Computed values

| Compound | Space group | Functional | Remark | Result |
|---|---|---|---|---|
| non-crystalline W58Ir37Fe5 | - | r2SCAN | a learned potential made the glass; some cells are partly ordered; this method failed its lab check | vibrational thermal conductivity at 300 K 0.60 W/(m K) |
| ZnIn2VO6 | P1 | r2SCAN+U | - | bulk modulus 133 GPa |